DFT results

BaPdCdGa in R3m, rhombohedral, +1% uniaxial strain along [0001] by vdW-DF3-opt2 -> DOS near EF (about ±0.2 eV) 0.647 states/eV per atom, mean magnitude of the group velocity on the Fermi surface 4.620 10⁵ m/s
MnHgSe2 in R-3m by r2SCAN -> DOS near EF (about ±0.2 eV) 0.116 states/eV per atom, spin polarisation of the electronic states near the Fermi level 92.76 %, largest local spin magnetic moment μ_spin 3.383 μB
Ge2CdBi2 in I4/mmm, tetragonal by HSE06 -> DOS near EF (about ±0.2 eV) 0.368 states/eV per atom
Ta2WMoP4 in P-6m2, hexagonal by AM05 -> DOS near EF (about ±0.2 eV) 0.446 states/eV per atom
Pb2SO in Pmma, orthorhombic by LDA -> DOS near EF (about ±0.2 eV) 0.060 states/eV per atom
Ta2WTiC4 in I-4m2, tetragonal by r2SCAN -> DOS near EF (about ±0.2 eV) 0.339 states/eV per atom
LuMn2Ge2 (100) in I4/mmm, tetragonal, 5.8 Å film by HSE06 -> DOS near EF (about ±0.2 eV) 0.441 states/eV per atom, spin polarisation of the electronic states near the Fermi level 8.70 %, largest local spin magnetic moment μ_spin 3.768 μB
RhCu5 in Cmmm, orthorhombic, +1.8% shear strain between [100] and [001] by HSE06 -> DOS near EF (about ±0.2 eV) 0.271 states/eV per atom, total energy per atom referenced to zero strain 0.756 meV atom⁻¹, shearing stress 1.125 GPa
NpFe2Si2 in I4/mmm, tetragonal by optB86b-vdW+SOC -> DOS near EF (about ±0.2 eV) 1.580 states/eV per atom, largest local spin magnetic moment μ_spin 2.494 μB, max. abs. orbital moment on a single atom 2.875 μB
NbWRu2Rh2 in Imm2, orthorhombic by r2SCAN -> DOS near EF (about ±0.2 eV) 1.250 states/eV per atom
Zr2GaB in R-3m, rhombohedral by r2SCAN -> DOS near EF (about ±0.2 eV) 0.429 states/eV per atom, mean magnitude of the group velocity on the Fermi surface 5.031 10⁵ m/s
La2TiZnAs2O2 in P-4m2, tetragonal by GAM -> DOS near EF (about ±0.2 eV) 0.616 states/eV per atom